Calculated properties

| compound | space group | theory | result |
|---|---|---|---|
| Ca3Sr2Si7 | P-62m, No. 189 | r²SCAN | Si 3p orbital occupancy per atom 3.4; occupied Si 3p band center relative to the Fermi level -3.13 eV |
| P42/mnm ZnF2(110) on Fm-3m CaTe(100) | - | r2SCAN+rVV10 | work of separation per unit area 0.808 J/m²; shortest interatomic distance across the interface 2.05 Å; interface dipole 1.39 eV |
| Cs2SI2Br4 | I4/mmm, No. 139 | PET-MAD-S 1.6 (machine-learned potential) | Hill-averaged shear modulus GH 5.36 GPa; Young's modulus (Voigt–Reuss–Hill average) 13.91 GPa; single-crystal elastic constant C11 19.40 GPa; single-crystal elastic constant C12 5.60 GPa; single-crystal elastic constant C13 9.77 GPa; single-crystal elastic constant C33 14.12 GPa |
| Bi2SnIn8 | Immm, No. 71 | r²SCAN | imaginary part of the dielectric constant due to interband transitions at 3 eV 8.4; imaginary part of the dielectric constant due to interband transitions at 5 eV 2.2 |